Simulation summary

compound & symmetry & functional & result \\
\hline
LiAu2Si & Fm-3m & WC & unit-cell volume (Z = 4) 239.5 Å³ \\
Hf₃VMoC₅ & Cm & r2SCAN & volume of the conventional unit cell 226.3 Å³; number of formula units Z 2; volume per atom 11.31 Å³ \\
TiAg & Pmma & PBEsol & cell volume 65.24 Å³; number of atoms in the cell 4 \\
Mg4ZnIn5 & P-1 & r2SCAN & cell volume 222.8 Å³; number of formula units Z 1 \\
K₂TaNbO₆ & Cm & PBEsol & cell volume V 254.8 Å³; number of atoms in the cell 20; volume per atom 12.74 Å³ \\
HfVPt₆ & Fm-3m & r2SCAN & unit cell volume (Z = 4) 496.0 Å³ \\
SnPbSSe & Pm & rev-vdW-DF2 & conventional cell volume (8 atoms) 215.7 Å³ \\
AgIn3As2Se2 & P-4m2 & r²SCAN+rVV10 & unit-cell volume 223.1 Å³; number of formula units Z 1 \\
W₄AlGa & Cmmm & PET-MAD-S 1.6 (machine-learned potential) & unit cell volume (12 atoms) 185.7 Å³; volume per atom 15.47 Å³ \\
V3W3Mo2 & Immm & r2SCAN & unit cell volume 235.6 Å³; number of formula units Z 2; volume per atom 14.73 Å³ \\
IrSbS & Pca2₁ & r2SCAN & volume of the unit cell (Z = 4) 224.2 Å³; volume per atom 18.68 Å³ \\
CaMg₂ & Fd-3m & PBEsol & volume of the unit cell 663.1 Å³; number of atoms in the cell 24; volume per atom 27.63 Å³ \\
beta-magnesium hydride & Pa-3 & HSE06 & cell volume 109.7 Å³; number of formula units Z 4 \\
MgZnO₂ & R-3m & rigid-ion Morse (force field) & unit cell volume (hexagonal axes, 12 atoms) 111.4 Å³; volume per atom 9.286 Å³ \\
Cd₂ZnS₃ & Imm2 & r²SCAN+rVV10 & cell volume V 275.6 Å³; number of formula units Z 2 \\
Pt3Sn2SeS9 & Cm & r²SCAN+D3(BJ) & volume of the unit cell 623.6 Å³; number of atoms in the cell 30 \\
Cs₂VF₆ & Cmcm & r²SCAN+U & cell volume V (Z = 4) 657.7 Å³ \\
NiTe₅ & Cmmm & r²SCAN+rVV10 & unit-cell volume (Z = 2) 352.4 Å³ \\
CsH2PO4 & P21 & PBE+D3(BJ) & unit cell volume 240.7 Å³; number of atoms in the cell 16; volume per atom 15.05 Å³ \\
Hf₃Ti₂In₃ & Immm & r2SCAN & cell volume (16 atoms) 326.3 Å³ \\
Rh₂Ni₄In₂BC & I4/mmm & HISS & cell volume V (Z = 2) 240.8 Å³ \\
antifluorite magnesium silicide & - & LDA & volume of the unit cell 245.2 Å³; number of atoms in the cell 12 \\
NiGaGe & F-43m & r2SCAN & volume of the unit cell (12 atoms) 178.0 Å³ \\
Sc₄FeBi & C2/c & SevenNet-0 (machine-learned potential) & conventional cell volume (Z = 4) 542.3 Å³; volume per atom 22.60 Å³ \\
ZrFe₁₀Si₂ & Immm & r2SCAN & volume of the unit cell (Z = 2) 325.0 Å³; volume per atom 12.50 Å³ \\
Zr₃NbFe₂ & P4/mmm & r2SCAN & unit-cell volume (Z = 1) 104.0 Å³ \\
Zr3InC & Pm-3m & r2SCAN & cell volume (5 atoms) 95.25 Å³ \\
Pt₅Li₄ & I4/mmm & r2SCAN & unit cell volume 260.0 Å³; number of formula units Z 2 \\
Al₂In₄As₅P & P1 & PBE & unit cell volume (12 atoms) 321.5 Å³ \\
Cs4WTeO6 & P3 & PET-MAD-S 1.6 (machine-learned potential) & cell volume 325.9 Å³; number of atoms in the cell 12 \\
MgCdSe2 & Cm & PET-OMAD-S (machine-learned potential) & cell volume 217.4 Å³; number of formula units Z 2 \\
YInSn & P3m1 & r2SCAN & volume of the unit cell 82.26 Å³; number of atoms in the cell 3; volume per atom 27.42 Å³ \\